YIr2Si2 (yttrium iridium silicide) [I4/mmm] by DFT-r2SCAN => TCR at 300 K 0.39 % per K, 77 K resistivity 2.5 μΩ-cm, lowest 8 nm nanowire resistivity among the three axes at 300 K 22 μΩ-cm, current-weighted MFP at 300 K 11 nm, transport relaxation time τtr (Drude model, 300 K) 14 fs, κe (Wiedemann–Franz, 300 K) 41 W m⁻¹ K⁻¹
Hf3Si2 [P4/mbm] by DFT-r2SCAN => TCR at 300 K 0.37 % per K, 77 K resistivity 5.5 μΩ-cm, lowest 8 nm nanowire resistivity among the three axes at 300 K 43 μΩ-cm, current-weighted MFP at 300 K 4.7 nm, transport relaxation time τtr (Drude model, 300 K) 11 fs, κe (Wiedemann–Franz, 300 K) 21 W m⁻¹ K⁻¹
TaRh3Al2 [P4/mmm] by DFT-r2SCAN => TCR at 300 K 0.35 % per K, 77 K resistivity 1.6 μΩ-cm, lowest 8 nm nanowire resistivity among the three axes at 300 K 22 μΩ-cm, current-weighted MFP at 300 K 21 nm, transport relaxation time τtr (Drude model, 300 K) 20 fs, κe (Wiedemann–Franz, 300 K) 87 W m⁻¹ K⁻¹
Sr-Ir compound Sr2Ir [Fm-3m] by PBEsol with spin–orbit coupling => TCR at 300 K 0.34 % per K, 77 K resistivity 8.4 μΩ-cm, lowest 8 nm nanowire resistivity among the three axes at 300 K 49 μΩ-cm, current-weighted MFP at 300 K 4.8 nm, transport relaxation time τtr (Drude model, 300 K) 11 fs, κe (Wiedemann–Franz, 300 K) 19 W m⁻¹ K⁻¹